Calculated properties

[PBEsol+DMFT] monoclinic Cr6Al2GaC3 [No. 12]: Sommerfeld coefficient γ = 58.90 mJ/(mol K²)